| crystal | symmetry | theory | result |
|---|---|---|---|
| orthorhombic GaAlAsSb | Pmm2 | PET-OMat-S (machine-learned potential) | cell volume V (4 atoms) 107.3 Å³ |
| rhombohedral LiCr₄N₅ | R3̄m | r²SCAN | volume of the conventional unit cell (hexagonal axes) 266.4 Å³; number of formula units Z 3 |
| trigonal In₅GaN₆ | P3m1 | PET-OMat-S (machine-learned potential) | volume of the conventional unit cell 184.6 Å³; number of atoms in the cell 12; volume per atom 15.38 Å³ |
| Cs2Li2TiTe4 | C222 | r2SCAN+rVV10 | cell volume V (18 atoms) 645.8 Å³ |
| tetragonal BaIrSbF | P4/nmm | r²SCAN | unit cell volume (8 atoms) 180.7 Å³ |
| orthorhombic Sc₄AlInN₆ | Cmmm | r²SCAN | conventional cell volume (Z = 2) 267.9 Å³; volume per atom 11.16 Å³ |
| monoclinic K₂Al₄SnTe₈ | C2 | r²SCAN | unit cell volume (30 atoms) 995.7 Å³ |
| fluorite-type PtAl₂ | - | GGA-PBEsol | cell volume V (12 atoms) 205.0 Å³ |
| tetragonal ordered Hf₀.₇₅Zr₀.₂₅O₂ | I4̄2m | r²SCAN | cell volume (24 atoms) 267.5 Å³; volume per atom 11.14 Å³ |
| α-PbO2-type GeO₂ | - | GGA-PBEsol | conventional cell volume 111.0 Å³; number of atoms in the cell 12; volume per atom 9.246 Å³ |
| BeZn3S4 | P-4m2 | r²SCAN | cell volume 145.7 Å³; number of atoms in the cell 8; volume per atom 18.22 Å³ |
| chalcopyrite MgSiP₂ | - | r2SCAN+rVV10 | unit cell volume 331.7 Å³; number of formula units Z 4 |
| orthorhombic K₂PO₃F | Pnma | r²SCAN | unit cell volume (Z = 4) 450.1 Å³ |
| hexagonal CeAuSn | P6₃/mmc | r²SCAN | unit cell volume 155.9 Å³; number of atoms in the cell 6 |
| orthorhombic La₂BC | Cmcm | r²SCAN | volume of the unit cell (Z = 4) 346.1 Å³; volume per atom 21.63 Å³ |
| tetragonal Ag₂ZnGeTe₄ | I4̄ | HSE | volume of the conventional unit cell 492.5 Å³; number of formula units Z 2 |
| monoclinic Sn₄S₅Se₂Te | Cm | PET-MAD-S 1.6 (machine-learned potential) | unit-cell volume (24 atoms) 619.3 Å³ |
| rhombohedral CrGeTe₃ | R3̄ | r2SCAN+rVV10 | cell volume V (hexagonal axes) 850.2 Å³; number of atoms in the cell 30 |
| tetragonal Au₄Ni | I4/mmm | PET-OMat-S (machine-learned potential) | conventional cell volume 164.5 Å³; number of atoms in the cell 10; volume per atom 16.45 Å³ |
| rhombohedral AlBN₂ | R3m | DFT-LDA | volume of the unit cell (hexagonal axes) 95.43 Å³; number of atoms in the cell 12 |
| ZnNi9O10 | P-1 | r2SCAN+U+rVV10 | conventional cell volume (20 atoms) 182.4 Å³; volume per atom 9.120 Å³ |
| orthorhombic AuTe₂Cl | Cmcm | GGA-PBEsol | cell volume (16 atoms) 419.3 Å³ |
| orthorhombic NaCaLuF₆ | Imm2 | r²SCAN | cell volume V (18 atoms) 232.9 Å³ |
| tetragonal Mg₂SnSiAs₄ | I4̄ | GGA-PBEsol | volume of the conventional unit cell 405.9 Å³; number of atoms in the cell 16; volume per atom 25.37 Å³ |
| orthorhombic NbGe₂ | Fddd | HSE | unit cell volume 387.0 Å³; number of atoms in the cell 24 |
| zinc-blende InP | F4̄3m | PBE+D3 | cell volume 204.6 Å³; number of formula units Z 4 |
| trigonal Mg₂SrS₃ | P3̄m1 | GGA-PBEsol | conventional cell volume 121.3 Å³; number of formula units Z 1; volume per atom 20.22 Å³ |
| tetragonal YLaN₂ | P4/mmm | LAK | unit cell volume 68.78 Å³; number of atoms in the cell 4 |
| tetragonal VTaC₂ | P4/mmm | PET-OMat-S (machine-learned potential) | conventional cell volume 41.18 Å³; number of formula units Z 1 |
| tetragonal RhAl₇ | P4/mmm | AM05 | cell volume V 121.4 Å³; number of atoms in the cell 8; volume per atom 15.18 Å³ |
| orthorhombic Ga₃NP₂ | Imm2 | PET-OMAD-S (machine-learned potential) | conventional cell volume 200.8 Å³; number of atoms in the cell 12; volume per atom 16.73 Å³ |
| monoclinic SnSi₃C₄ | Cm | PET-MAD-S 1.6 (machine-learned potential) | unit cell volume 187.7 Å³; number of formula units Z 2 |